Simulation summary

a-Ta0.5Ti0.26Hf0.24O2.25 / r2SCAN+rVV10 (remark: a learned potential made the glass) / density 7.340 g/cm³ / Young's modulus 114.575 GPa / mean coordination of the cations 5.937 / mean bond length 1.998 Å / formation energy -3.244 eV/atom
SrScZrN3 (space group P4/nmm) / r2SCAN meta-GGA / density 5.25 g/cm³ / energy above competing phases 258 meV/atom / cohesive energy 5.82 eV/atom / states at Fermi level 0.17 per eV per atom